Sc$_2$CS (R$\bar{3}$m) / GGA-PBEsol (remark: doubtful) / unscreened plasma frequency along c: 1.626 eV / (ρλ)_c: 95.37 10⁻¹⁶ Ω m²
amorphous Be$_{0.6}$Zr$_{0.4}$O$_{1.4}$/InP interface / r2SCAN with hybrid band edges (remark: a learned potential made the glass; this method failed its lab check) / ΔE$_c$ (Be$_{0.6}$Zr$_{0.4}$O$_{1.4}$ relative to InP): 2.793 eV / ΔE$_v$ (barrier for holes): 2.324 eV
La$_3$Au$_4$In$_4$ (Immm) / r²SCAN / Fermi-level density of states: 0.66 per eV per atom
TiVF$_6$ (R$\bar{3}$), at T = 600 K / r2SCAN+U / phonon frequency below which 50% of the heat is carried: 94 cm-1 / phonon frequency below which 90% of the heat is carried: 340 cm-1
Sc$_2$ZnSnN$_4$ (Pm) / HSE12s / calculated smallest direct gap: 2.246 eV
SrS2 (C2/c), (010) surface, 6.7 Å film / r2SCAN+rVV10 / surface EA: 2.62 eV
Sn$_3$O$_4$ (tritin tetroxide) (P2$_1$/c), (100) biaxial strain, ε = +3.6% / r2SCAN+rVV10 / a: 7.969 Å / cell length b: 5.020 Å / lattice parameter c: 5.956 Å / ρ$_{calc}$: 5.878 g/cm³ / mean distance to the closest neighbouring atom: 2.078 Å / shortest O–X distance (X in the first shell): 2.053 Å
CrB2O6 (I-42m) / r2SCAN+rVV10 / formation enthalpy: -2.06 eV per atom
Bi(0001) on top of NdZn(111) / r2SCAN+rVV10 / W$_{sep}$: 1.89 J m⁻² / shortest interatomic distance across the interface: 2.88 Å / contact potential difference (CPD): 1.53 eV
As-doped TiSi(111)/Si(001) interface (As on Si site), 1.12 x 10^14 cm^-2 / HSE (remark: an idealized interface; the same calculation in r2SCAN failed its lab check) / Schottky barrier height for electrons: 0.50 eV / Schottky barrier height for holes: 0.65 eV
Ni$_2$RhB (Cmcm) / r2SCAN + spin-orbit coupling / spin magnetization μ₀M: 0.16 T
RbMoO$_3$(IO$_3$) (rubidium molybdenyl iodate) (Pna2$_1$), Ta incorporated on the Mo sublattice (Ta$_{Mo}$) / r2SCAN with HSE06 band edges / (0/−) thermodynamic transition level above the valence band edge: 1.48 eV / (0/−) thermodynamic transition level below the conduction band edge: 2.28 eV
Y$_2$Zr$_2$O$_7$ (yttrium zirconate) (C2/m), (010) slab, film thickness 4.7 Å / HSE / surface IP: 6.11 eV
W$_7$Co$_6$ (R$\bar{3}$m) / r²SCAN / C$_{abs}$/V of a small sphere in water (400–700 nm): 9.5 μm²/μm³ / C$_{abs}$/V of a small sphere in water (700–1350 nm): 2.9 μm²/μm³
BaSc$_2$S$_4$ (Pnma) / r²SCAN / C44: 47.5 GPa / C55: 37.8 GPa / C66: 41.8 GPa
B31 nickel monosilicide / OFR2 / isotropic shear modulus: 89.4 GPa / polycrystalline Young's modulus E: 230 GPa / ν (polycrystalline): 0.287 / elastic stiffness constant C$_{11}$: 290 GPa / elastic stiffness constant C$_{12}$: 173 GPa / elastic stiffness constant C$_{13}$: 103 GPa [experimental value: NiSi (Pnma): Young's modulus 132 GPa (average for polycrystalline thin film)]